At the r²SCAN+rVV10 level, cubic ScPdSb (110) covered by orthorhombic VB (010) (remark: this method failed a lab check: work of separation) shows a work of separation of 2.84 J/m².
At the r²SCAN+rVV10 level, cubic YNiBi (110) covered by cubic CdTe (110) shows a work of separation of 1.44 J/m², a shortest distance across of 2.63 Å and an interface dipole of 0.279 eV.
At the r²SCAN+rVV10 level, P-3m1 SrMg2Bi2(0001) on F-43m GaAs(111)B shows a work of separation of 1.26 J/m², a shortest distance across of 2.59 Å and an interface dipole of -1.69 eV.
At the r²SCAN+rVV10 level, cubic LaCd (100) covered by cubic ZrN (100), fit 2 shows a work of separation of 1.59 J/m², a shortest distance across of 2.65 Å and a contact potential of -0.643 eV.
According to r²SCAN+rVV10, orthorhombic Sb2S3 (100) covered by orthorhombic Sb2Se3 (100) has a work of separation of 0.427 J/m², a shortest distance across of 3.38 Å and an interface dipole of -0.0783 eV.
According to r²SCAN+rVV10, Ba(110) on Al-ended LiAlO2(101) (γ-LiAlO2 structure) (remark: this method failed a lab check: a work of adhesion's change between two substrates) has a work of separation of 1.78 J/m², a work of adhesion (at most twice the metal's surface energy) of 0.798 J/m² and a contact angle of 0 degrees.
According to r²SCAN+rVV10, rhombohedral NdAlO3 (11-20) covered by cubic InP (110) has a work of separation of 0.912 J/m², a shortest distance across of 2.16 Å and an interface dipole of 0.507 eV.
According to r²SCAN+rVV10, Fm-3m NbC(100) on Fm-3m ZrN(100) has a work of separation of 3.75 J/m², a shortest distance across of 2.23 Å and a contact potential of 1.60 eV.
According to r²SCAN+rVV10, cubic SrO (100) covered by hexagonal ThNi2 (0001), fit 2 (remark: this method failed a lab check: work of separation) has a work of separation of 1.22 J/m².
According to r²SCAN+rVV10, cubic CaO (100) covered by rhombohedral BaTiO3 (11-20) has a work of separation of 0.710 J/m², a shortest distance across of 2.27 Å and an interface dipole of 0.559 eV.